Simulation summary

Within DFT (PBEsol), ZrPtGe4 [P2/m, #10] is found to have a unit cell volume (Z = 1) of 108.4 Å³.
Within DFT (r2SCAN), Hf4In3 [P6/mmm, #191] is found to have a unit cell volume (Z = 1) of 150.6 Å³ and a volume per atom of 21.52 Å³.
Within DFT (PBEsol), Ag7Ni [C2/m, #12] is found to have a conventional cell volume of 253.6 Å³, a number of atoms in the cell of 16 and a volume per atom of 15.85 Å³.
Within DFT (PBEsol), HfTa2N3 [P-3m1, #164] is found to have a cell volume of 64.44 Å³ and a number of formula units Z of 1.
Within MACE-MPA-0 (machine-learned potential), LaPtZn2 [R3m] is found to have a unit cell volume (hexagonal axes) of 258.3 Å³ and a number of atoms in the cell of 12.
wurtzite InN [P63mc] was studied in DFT (r2SCAN), where its unit cell volume equals 62.56 Å³ and its number of formula units Z equals 2.
Within DFT (r2SCAN), ordered Al0.25In0.25Ga0.5P0.75Sb0.25 [Pm, #6] is found to have a unit cell volume (16 atoms) of 378.2 Å³.
LaMgNiN3 [P4mm, #99] was studied in DFT (r2SCAN), where its unit cell volume equals 418.3 Å³ and its number of atoms in the cell equals 24.